DFT results

According to r2SCAN+rVV10, PdAu2I2Cl2 [P-1] has a unit cell volume (Z = 1) of 192.2 Å³.

At the PBE+D3(BJ) level, Bi2Sb2S3Te3 [Cm] shows a unit cell volume of 572.9 Å³, a number of formula units Z of 2 and a volume per atom of 28.64 Å³.